- KRb₃Cd₂Cl₄Br₄ (Amm2, orthorhombic): vdW-DF-cx (remark: doubtful: it includes the strain energy of another functional's geometry) energy of mixing from Rb2CdCl2Br2 and K2CdCl2Br2 in the I4/mmm structure 0.611 meV/atom